When BaMn2NP (Cmcm) (at 2.5 GPa) is calculated with DFT (PBEsol) (remark: not the ground state), the longest distance from N to its first shell of neighbours is 1.798 Å and the change in volume is -1.962 %.